rhombohedral AlW(BO₃)₂ (R3̄) by r2SCAN+U -> volume of the conventional unit cell (hexagonal axes) 270.6 Å³, number of atoms in the cell 30, volume per atom 9.020 Å³
orthorhombic Cs₃Rb₃Cl₃IBr₂ (Cmm2) by PET-OMAD-S (machine-learned potential) -> volume of the conventional unit cell (Z = 2) 839.5 Å³